Simulation summary

formula	space group	case	functional	result
CaMg2Pt(100) surface	Pnma	2 Mg termination above Pt	DFT (r2SCAN)	work function 3.61 eV
Mg3Ni2Al	Fd-3m	-	DFT (r2SCAN)	phonon-limited resistivity at 300 K 9.9 μΩ cm
Bi2Hg4TaF12	P1	-	r2SCAN+rVV10	density 8.01 g/cm³; energy above competing phases 43 meV/atom; cohesive energy 3.78 eV/atom; states at Fermi level 0.06 per eV per atom
LiIn5Se8	P-42m	-	r2SCAN+rVV10	energy above hull 11 meV/atom; cohesive energy 3.37 eV/atom; density 5.14 g/cm³
Cd3Zn3SeTe5	P3m1	neutral Cd antisite on the Te site (site 5 of 5), vs. pure elements, 36 atoms/cell	PET-OMat-S+D3(BJ) (machine-learned potential)	defect formation energy 2.39 eV
RuRhGaSn	F-43m	-	DFT (r2SCAN)	wavelength (dip in reflectance) 430 nm; reflectance (dip in reflectance) 36 %
Ca2TaCo4Si3	P-4m2	-	DFT-PBEsol	theoretical band gap 0.00 eV
K2SO4	Pnma	-	DFT (r2SCAN)	rms displacement along one axis at 0 K (K) 0.062 Å; rms displacement along one axis at 0 K (S) 0.047 Å; rms displacement along one axis at 0 K (O) 0.072 Å